compound, symmetry, theory, remark, result
Cs3 Np2 Se6 Tl1, C2/m, r2SCAN+rVV10, -, energy separation to the next valence band of the same spin 0.34 eV
C2/m TaSb2(001) on P63mc ZnO(11-20), -, r2SCAN+rVV10, this method failed a lab check: work of separation, interface separation energy 2.05 J/m²
Pt2 S6 Sn1, C2/m, r2SCAN+D3(BJ), -, lowest optical phonon frequency at Γ (imaginary shown as negative) 80.92 cm^-1
B2 S6 Sn1 Sr1, R-3, r2SCAN, -, Sr-site Vzz -5.22 ×10²¹ V/m²; η of the EFG at Sr 0.00; Sr quadrupolar coupling magnitude 38.5 MHz; highest-frequency Sr NQR line 6.41 MHz; Sn-site Vzz 0.074 ×10²¹ V/m²; η of the EFG at Sn 0.00